Simulation summary

GaPdU (P6̄2m) | r2SCAN | net spin moment: 0.00 μB/atom
ZnAgCoMoVSi (P1) | r2SCAN (remark: the magnetic order is undecided) | net spin moment: 0.00 μB/atom